Computed values

## RuIr3 [Pmmm, No. 47]
r²SCAN results
remark: without LO-TO splitting
ω_max(Γ): 211 cm⁻¹

## Zr2AuAl2 [P4/mbm, No. 127]
PBEsol results
remark: without LO-TO splitting
ω_max(Γ): 405 cm⁻¹